* Li4 N2 Yb1 [I41/amd, #141]: r2SCAN calculated band gap 0.08 eV
* Au4 In2 Rb1 [I4/mcm, #140]: r2SCAN reflectance (450 nm) 54 %, reflectance (550 nm) 56 %, reflectance (633 nm) 50 %, reflectance (650 nm) 53 %
* CaO2 [C2/c], electrons: HSE06 + spin-orbit coupling Seebeck coefficient at 300 K (doping 1e+18 per cm³) -636 μV/K, Seebeck coefficient at 300 K (doping 1e+19 per cm³) -439 μV/K, Seebeck coefficient at 300 K (doping 1e+20 per cm³) -248 μV/K, Seebeck coefficient at 300 K (doping 1e+21 per cm³) -94 μV/K
* 2H-MoS2 [P63/mmc, #194], S-on-Mo antisite defect: DD-RSH-CAM transition level above valence band (0/-1) 0.78 eV, transition level below conduction band (0/-1) 0.69 eV
* Au9 Ge2 Sr3 [Pnnm, #58]: r2SCAN states at the Fermi level per eV per atom of its element (Sr 4d) 0.40, states at the Fermi level per eV per atom of its element (Au 5d) 0.089, states at the Fermi level per eV per atom of its element (Ge 4s) 0.072, states at the Fermi level per eV per atom of its element (Ge 4p) 0.62
* Te-Si-Ge glass (40 at.% Si and 16 at.% Ge, balance Te): r²SCAN+rVV10 (remark: a learned potential made the glass) density 4.380 g/cm³, Young's modulus 34.807 GPa, mean coordination 3.130, mean bond length 2.508 Å, formation energy 0.080 eV/atom
* As1 Dy1 O1 Ru1 [P4/nmm, #129]: r2SCAN mean Bader charge (Dy) 2.09 e, mean Bader charge (Ru) -0.23 e, mean Bader charge (As) -0.45 e, mean Bader charge (O) -1.40 e
* As1 Ca2 N1 Ni1 [P4/mmm, #123]: HSE06 calculated band gap 0.00 eV
* B2 In1 Ir5 Y2 [P4/mbm, #127]: r2SCAN interband ε2 (0.5 eV) 42, interband ε2 (0.75 eV) 23, interband ε2 (1 eV) 24, interband ε2 (1.25 eV) 26, interband ε2 (1.5 eV) 24, interband ε2 (2 eV) 22
* Pb2 Se1 Sn2 Te3 [C2/m, #12]: PBE0 calculated smallest direct gap 0.700 eV
* LiAgPb2I6 [R3], at 8 GPa: PBEsol volume 29.0 Å³/atom
* Fe3Ge [Fm-3m], Na substituting for Fe (next to 4 Fe and 4 Ge), 1 in 24: r²SCAN+rVV10 density of states within about 0.4 eV of the Fermi level 0.649 states/eV per atom, spin polarisation near the Fermi level -47.87 %, net spin moment of the cell 56.36 μB, largest spin moment on one atom 2.765 μB
* Ga1 Mn1 [I41/amd, #141]: PBEsol largest atomic moment 2.78 μB, magnetisation 1.23 T, size of the spin polarisation at Fermi level 17 %, lead of parallel spins over the best other order 29 meV per magnetic atom; vs expt.: Ga1 Mn1 (L1_0, P4/mmm): saturation magnetisation 0.78 T
* La1 Pt2 Sb1 Sn1 [P4/nmm, #129]: r2SCAN mean Bader charge (La) 1.64 e, mean Bader charge (Pt) -1.22 e, mean Bader charge (Sn) 0.52 e, mean Bader charge (Sb) 0.28 e
* B2 Ba1 Mg1 O5 [C2, #5], +0.5% (100) biaxial strain: PBEsol volume 13.0 Å³/atom
* C2H10N2OS3W [P21/c, #14]: r²SCAN+rVV10 calculated least direct gap 2.84 eV, calculated band gap with spin-orbit coupling 2.78 eV